Computed values

Ba14Au6N3 in P3m1 by r²SCAN → Fermi-level DOS projected onto Ba 5d orbitals (per eV per Ba atom) 0.60, Fermi-level DOS projected onto Au 5d orbitals (per eV per Au atom) 0.022, Fermi-level DOS projected onto N 2p orbitals (per eV per N atom) 0.12